Calculated properties

DFT-r2SCAN run on trigonal Sr₂SI₂ (P3̄m1) finished: formation enthalpy = -2.12 eV atom⁻¹
DFT-PBEsol run on rhombohedral NaTiSe₂ (R3̄m) finished: total magnetic moment per atom = 0.12 μB per atom
PET-OMat-S+D3(BJ) (machine-learned potential) run on rutile germania, -1.5% isotropic strain within the (001) plane finished: ΔE vs. the undeformed cell = 4.862 meV/atom, mean in-plane stress (negative in compression) = -5.582 GPa
DFT-PBEsol run on Au (gold) finished: Poisson's ratio from the Hill-averaged bulk and shear moduli = 0.434, polycrystalline longitudinal elastic wave velocity v_l = 3.284 km/s, transverse elastic wave velocity in the polycrystal = 1.123 km/s, Debye characteristic temperature from elastic data = 147.9 K [expt.: Poisson's ratio 0.42 (fcc, as drawn), longitudinal speed of sound 3.281 km/s (298 K), transverse speed of sound 1.2 km/s (approximate), Debye temperature 170 K (approximate)]